Calculated properties

Nb2Mo3N5 (space group P-6m2) was studied in vdW-DF3-opt1, where its unit-cell volume (Z = 1) equals 103.1 Å³ and its volume per atom equals 10.31 Å³. the calcium zirconium palladium phosphide CaZrPd4P4 (space group C2/m) was studied in PET-OMat-S (machine-learned potential), where its unit-cell volume equals 324.7 Å³ and its number of formula units Z equals 2. Y2Pb2Sn (space group P4/mmm) was studied in r2SCAN meta-GGA, where its unit-cell volume (Z = 1) equals 146.2 Å³ and its volume per atom equals 29.24 Å³. Within r2SCAN meta-GGA, the platinum indium sulfide PtIn31S32 (space group P1) is found to have a unit-cell volume (64 atoms) of 1544 Å³.